Calculated properties

compound	symmetry	method	result
WRe3Be8	P3m1	r2SCAN	avg. Bader charge (W) -0.93 e; avg. Bader charge (Re) -2.70 e
Ca2Ga2Al5	P4/mmm	r2SCAN	avg. Bader charge (Ca) 1.27 e; avg. Bader charge (Ga) -1.65 e; avg. Bader charge (Al) 0.15 e
Cs2LiCeCl6 elpasolite	-	r2SCAN+U	avg. Bader charge (Cs) 0.88 e; avg. Bader charge (Li) 0.92 e; avg. Bader charge (Ce) 2.07 e; avg. Bader charge (Cl) -0.79 e
AuH3SBr3	Pc	r2SCAN+rVV10	avg. Bader charge (Au) 0.41 e; avg. Bader charge (H) 0.17 e; avg. Bader charge (S) 0.22 e; avg. Bader charge (Br) -0.37 e
YMg3Cu3	P63/m	r2SCAN	avg. Bader charge (Y) 1.62 e; avg. Bader charge (Mg) 1.32 e; avg. Bader charge (Cu) -1.86 e
MgMoRh6	P4/mmm	r2SCAN	avg. Bader charge (Mg) 1.61 e; avg. Bader charge (Mo) 1.09 e; avg. Bader charge (Rh) -0.45 e
Zr4InAlN2	P-6m2	r2SCAN	avg. Bader charge (Zr) 1.47 e; avg. Bader charge (In) -0.96 e; avg. Bader charge (Al) -0.97 e; avg. Bader charge (N) -1.96 e
FeNiRuGe	F-43m	r2SCAN	avg. Bader charge (Fe) 0.58 e; avg. Bader charge (Ni) -0.10 e; avg. Bader charge (Ru) -0.60 e; avg. Bader charge (Ge) 0.13 e
KLiY2Te4	Cmcm	r2SCAN+rVV10	avg. Bader charge (K) 0.81 e; avg. Bader charge (Li) 0.86 e; avg. Bader charge (Y) 1.88 e; avg. Bader charge (Te) -1.36 e
HfNbMn	Imma	r2SCAN	avg. Bader charge (Hf) 1.11 e; avg. Bader charge (Nb) -0.41 e; avg. Bader charge (Mn) -0.70 e
Ge2S3I2	P-3	r2SCAN+rVV10	avg. Bader charge (Ge) 1.29 e; avg. Bader charge (S) -0.70 e; avg. Bader charge (I) -0.24 e
BaTe3S6	Cmc2_1	r2SCAN+rVV10	avg. Bader charge (Ba) 1.53 e; avg. Bader charge (Te) 1.02 e; avg. Bader charge (S) -0.77 e